Y3PdIn5 (space group P-62m) | r2SCAN | cell volume V (Z = 1) 216.1 Å³
Hf5S2Zr (space group C2) | r2SCAN | unit-cell volume 332.0 Å³ | number of formula units Z 2 | volume per atom 20.75 Å³
Ge4Ni3Pd (space group Pm) | MACE-MPA-0 (machine-learned potential) | volume of the conventional unit cell 115.4 Å³ | number of atoms in the cell 8
Al4S2SeTe (space group Pm) | SevenNet-l3i5 (machine-learned potential) | unit cell volume (8 atoms) 212.9 Å³ | volume per atom 26.61 Å³
Nb4Zn3 (space group P6/mmm) | PET-OMat-S (machine-learned potential) | unit cell volume 115.7 Å³ | number of atoms in the cell 7 | volume per atom 16.52 Å³
Cu3Ho5Ru2 (space group R-3m) | r2SCAN | unit-cell volume (hexagonal axes) 587.7 Å³ | number of atoms in the cell 30
hexagonal CrSi2 | rev-vdW-DF2 | conventional cell volume 106.5 Å³ | number of atoms in the cell 9 | volume per atom 11.83 Å³
LaMg2O6Ta (space group C2/m) | MACE-MPA-0 (machine-learned potential) | volume of the conventional unit cell 277.3 Å³ | number of formula units Z 2
PbZnSSe (space group R3m) | r²SCAN+rVV10 | conventional cell volume (hexagonal axes) 979.8 Å³ | number of atoms in the cell 36
C2Mn5 (space group C2/c) | r2SCAN | unit cell volume 289.5 Å³ | number of atoms in the cell 28 | volume per atom 10.34 Å³
Sb (space group Im-3m) | PET-OMat-S (machine-learned potential) | unit-cell volume 54.54 Å³ | number of atoms in the cell 2 | volume per atom 27.27 Å³
Ca4F15H4O8Tm9 (space group P63mc) | r2SCAN | volume of the unit cell 981.6 Å³ | number of atoms in the cell 80 | volume per atom 12.27 Å³
BaFe4As4 (space group Pmm2) | r2SCAN | unit cell volume 183.9 Å³ | number of formula units Z 1
GeInS4Sb (space group I-4m2) | LDA | conventional cell volume (Z = 2) 299.4 Å³ | volume per atom 21.39 Å³
Hg5Te6Zn (space group I222) | r2SCAN | unit cell volume 740.4 Å³ | number of atoms in the cell 24
monoclinic Li2O3Zr (space group C2/c) | PBE0 | unit cell volume 242.2 Å³ | number of atoms in the cell 24 | volume per atom 10.09 Å³
Ir5Si3 (space group P4/nmm) | r2SCAN | conventional cell volume 228.6 Å³ | number of atoms in the cell 16
CdGeO5Sn (space group C2/c) | PBEsol | unit-cell volume (Z = 4) 408.6 Å³ | volume per atom 12.77 Å³
C2HfSi (space group P63mc) | TPSS | unit cell volume (Z = 2) 105.5 Å³
F6PdRu (space group R-3) | SevenNet-0 (machine-learned potential) | volume of the unit cell (hexagonal axes, 24 atoms) 340.4 Å³
La5Se8Tl (space group I-4) | r²SCAN+rVV10 | unit cell volume (28 atoms) 759.9 Å³ | volume per atom 27.14 Å³
Ni2Ge (space group Pmmn) | PBEsol | cell volume (Z = 2) 69.69 Å³
AgPd2Sr2 (space group C2/c) | MACE-MPA-0 (machine-learned potential) | conventional cell volume (Z = 4) 506.8 Å³ | volume per atom 25.34 Å³
B2NiTi2 (space group Cmmm) | r²SCAN+rVV10 | unit-cell volume 104.0 Å³ | number of formula units Z 2